Sr₂MgTeO₆ (C2/m), point defect Li_Sr, in the growth that favours it most | r2SCAN with HSE06 band edges | defect formation energy E^f for a mid-gap Fermi level 1.01 eV
MgBe₂Te₃ (magnesium beryllium telluride) (Cc), point defect Pr_Mg, in the growth that favours it most | r2SCAN+rVV10 with HSE06 band edges (remark: further charges may be stable) | defect formation energy E^f for a mid-gap Fermi level 2.27 eV
KBH4 (P42/nmc), Ba on K's site, in equilibrium with the phases into which the crystal would decompose | r2SCAN with HSE06 band edges | defect formation energy E^f for a mid-gap Fermi level 0.06 eV
wurtzite BP (P6₃mc), point defect C_P, in the growth that favours it most | r2SCAN with HSE06 band edges | defect formation energy E^f for a mid-gap Fermi level 1.42 eV
Dion–Jacobson layered perovskite CsBa₂Ta₃O₁₀, point defect Ti_Ta, site 1d at 0.5 0.5 0.5, in the growth that favours it most | r2SCAN with HSE06 band edges (remark: further charges may be stable) | defect formation energy E^f for a mid-gap Fermi level 0.53 eV
Ag2In2TeSe3 (C2), Se on Te's site, in the growth that favours it most | r2SCAN+rVV10 with HSE06 band edges | defect formation energy E^f for a mid-gap Fermi level -0.01 eV
Ba3Te2O9 (P63/mmc), F on O's site, site 12k at 0.16 0.33 0.09, in the growth that favours it most | r2SCAN with HSE06 band edges | defect formation energy E^f for a mid-gap Fermi level 0.86 eV
Cu₂Al₂Te₃Se (C2), point defect N_Se, in the growth that favours it most | r2SCAN+rVV10 with HSE06 band edges | defect formation energy E^f for a mid-gap Fermi level 1.96 eV
Ga3AlN4 (Cm), interstitial H, in the growth that favours it most | r2SCAN with HSE06 band edges | defect formation energy E^f for a mid-gap Fermi level 2.03 eV
Cd₂Si₂AsP₃ (C2), point defect Cr_Cd, in the growth that favours it most | r2SCAN with HSE06 band edges | defect formation energy E^f for a mid-gap Fermi level 0.82 eV
Bi12SnO20 (I23), Zr on Bi's site, in the growth that favours it most | r2SCAN with HSE06 band edges | defect formation energy E^f for a mid-gap Fermi level 0.96 eV
HgZnTe₂ (mercury zinc telluride) (P4̄m2), point defect Te_Zn, in the growth that favours it most | r2SCAN+rVV10 with HSE06 band edges (remark: further charges may be stable) | defect formation energy E^f for a mid-gap Fermi level 1.41 eV
Mo₂SeS₃ (P6̄m2), point defect V_S, site 2g at 0 0 0.31, in the growth that favours it most | r2SCAN+rVV10 with HSE06 band edges | defect formation energy E^f for a mid-gap Fermi level 1.78 eV
Cd₃BeS₄ (cadmium beryllium sulfide) (P4̄3m), point defect V_Cd, in the growth that favours it most | r2SCAN with HSE06 band edges (remark: further charges may be stable) | defect formation energy E^f for a mid-gap Fermi level 1.84 eV
SrCuTeF (P4/nmm), interstitial F, in the growth that favours it most | r2SCAN with HSE06 band edges | defect formation energy E^f for a mid-gap Fermi level 1.62 eV
Ag2CdSiSe4 (I-42m), Ag on Cd's site, in the growth that favours it most | r2SCAN+rVV10 with HSE06 band edges (remark: further charges may be stable) | defect formation energy E^f for a mid-gap Fermi level 0.02 eV
MgSiP₂ (Pna2₁), point defect Pᵢ, in the growth that favours it most | r2SCAN with HSE06 band edges (remark: further charges may be stable) | defect formation energy E^f for a mid-gap Fermi level 2.35 eV
BeZnSi₂As₄ (I4̄), point defect Li_Zn, in the growth that favours it most | r2SCAN with HSE06 band edges | defect formation energy E^f for a mid-gap Fermi level 0.31 eV
Ca2SiB2O7 (P-421m), La on Ca's site, in the growth that favours it most | r2SCAN with HSE06 band edges | defect formation energy E^f for a mid-gap Fermi level 0.56 eV
Ba6Sc2Al4O15 (P2/c), Ba vacancy, site 4g at 0.03 0.25 0.59, in the growth that favours it most | r2SCAN with HSE06 band edges (remark: further charges may be stable) | defect formation energy E^f for a mid-gap Fermi level 0.88 eV
Sr₂Hf₃O₈ (strontium hafnium oxide) (C2/m), point defect Hᵢ, in the growth that favours it most | r2SCAN with HSE06 band edges | defect formation energy E^f for a mid-gap Fermi level 0.63 eV
Cd2ZnSe3 (Imm2), Zn vacancy, in the growth that favours it most | r2SCAN+rVV10 with HSE06 band edges | defect formation energy E^f for a mid-gap Fermi level 1.53 eV
Ag2BiSbSe4 (Imma), Bi on Ag's site, site 4a at 0 0 0, in the growth that favours it most | r2SCAN with HSE06 band edges (remark: further charges may be stable) | defect formation energy E^f for a mid-gap Fermi level 0.77 eV
Mg₃MoN₄ (magnesium molybdenum nitride) (Pmn2₁), point defect Li_Mg, site 2a at 0 0.16 0, in equilibrium with the phases into which the crystal would decompose | r2SCAN with HSE06 band edges (remark: further charges may be stable) | defect formation energy E^f for a mid-gap Fermi level 1.32 eV